Q: What does DFT (r2SCAN) give for ε-ditungsten carbide?
A: The unit cell volume is 112.2 Å³ and the number of atoms in the cell is 9.

Q: What does DFT (PBEsol) give for Ga$_{3}$AlAs$_{2}$Sb$_{2}$ [R3m]?
A: The volume of the conventional unit cell (hexagonal axes) is 617.8 Å³ and the number of atoms in the cell is 24.

Task: estimate the BLYP result for intermetallic MgMoCu$_{2}$ [P4/mmm].
Answer: conventional cell volume 59.64 Å³ and number of formula units Z 1

Task: estimate the DFT (r2SCAN) result for intermetallic MnRhSn [P4/nmm].
Answer: unit-cell volume (6 atoms) 109.2 Å³

Q: What does rev-vdW-DF2 give for rock salt indium nitride [Fm$\bar{3}$m]?
A: The unit cell volume is 105.0 Å³, the number of formula units Z is 4 and the volume per atom is 13.13 Å³.

Q: What does SOGGA give for intermetallic PtPd$_{2}$Tl [C2/m]?
A: The unit cell volume (Z = 2) is 128.2 Å³ and the volume per atom is 16.02 Å³.

Q: What does PET-OMat-S (machine-learned potential) give for the nickel tin antimonide Ni$_{3}$Sn$_{3}$Sb [Cm]?
A: The cell volume V (Z = 2) is 256.0 Å³ and the volume per atom is 18.29 Å³.

Task: estimate the DFT (PBEsol) result for the potassium sodium oxide K$_{7}$NaO$_{4}$ [Imm2].
Answer: volume of the unit cell (24 atoms) 569.9 Å³

Task: estimate the DFT (r2SCAN) result for K$_{2}$NaTiOF$_{5}$ [I4mm].
Answer: volume of the unit cell (20 atoms) 286.4 Å³

Task: estimate the DFT (r2SCAN) result for intermetallic VZnCd$_{2}$Sn$_{3}$ [C2/m] (remark: not the ground state; doubtful).
Answer: volume of the conventional unit cell 321.6 Å³, number of formula units Z 2 and volume per atom 22.97 Å³

Task: estimate the SevenNet-0 (machine-learned potential) result for rock salt scandium antimonide [Fm$\bar{3}$m].
Answer: unit cell volume (8 atoms) 206.8 Å³

Q: What does HISS give for intermetallic Hf$_{3}$In [Fmmm]?
A: The unit cell volume is 352.4 Å³, the number of formula units Z is 4 and the volume per atom is 22.03 Å³.

Q: What does DFT (r2SCAN) give for intermetallic Lu$_{2}$IrNi$_{3}$ [R$\bar{3}$m]?
A: The cell volume (hexagonal axes) is 271.4 Å³ and the number of atoms in the cell is 18.

Q: What does DFT (r2SCAN) give for Mg$_{4}$H(BH$_{4}$)$_{7}$ [Cm]?
A: The unit cell volume (80 atoms) is 1201 Å³.

Q: What does DFT (PBE) give for ScInGa2N4 [Pm]?
A: The volume of the unit cell is 107.5 Å³ and the number of atoms in the cell is 8.

Task: estimate the DFT (r2SCAN) result for the scandium manganese aluminum carbide Sc$_{5}$MnAl$_{2}$C$_{2}$ [I4/mmm].
Answer: cell volume (20 atoms) 348.3 Å³ and volume per atom 17.42 Å³

Task: estimate the DFT (r2SCAN) result for NaReSiO$_{6}$ [C2/c].
Answer: volume of the conventional unit cell 2112 Å³ and number of formula units Z 16

Task: estimate the DFT (PBE) result for the rubidium copper oxide RbCuO$_{2}$ [Cmcm].
Answer: unit cell volume (16 atoms) 327.5 Å³

Q: What does DFT (r2SCAN) give for silica [P6$_{3}$/mmc]?
A: The cell volume is 377.8 Å³ and the number of atoms in the cell is 18.

Q: What does DFT (r2SCAN) give for YO [P4/nmm]?
A: The unit cell volume is 55.36 Å³ and the number of atoms in the cell is 4.

Q: What does optB88-vdW give for the strontium palladium phosphide SrPd$_{2}$P$_{4}$ [I4/mmm]?
A: The unit cell volume (14 atoms) is 277.8 Å³.

Q: What does DFT (r2SCAN) give for CuAl$_{3}$As$_{2}$Se$_{2}$ [P$\bar{4}$m2]?
A: The unit cell volume is 177.9 Å³ and the number of atoms in the cell is 8.

Q: What does rVV10 give for In$_{3}$Ga$_{3}$SeS$_{2}$Te$_{3}$ [P1]?
A: The unit cell volume is 349.3 Å³ and the number of atoms in the cell is 12.

Task: estimate the r²SCAN+U result for LiV2F6 [P42/mnm].
Answer: unit cell volume (18 atoms) 202.0 Å³